Calculated properties

As<sub>3</sub>Pd (space group Im-3, cubic) by r2SCAN → superconducting gap variation across the Fermi surface (r2SCAN, SOC-corrected where applicable) 52 %, London magnetic penetration depth of the defect-free crystal 77 nm, r2SCAN superconducting coherence length in the clean limit, including any spin-orbit correction 80 nm, λ<sub>ep</sub>⟨(ħω)²⟩ in r²SCAN, including any correction for spin–orbit coupling 245 meV², Allen-Dynes logarithmic average frequency ω<sub>ln</sub> (r2SCAN, any SOC correction included) 15.9 meV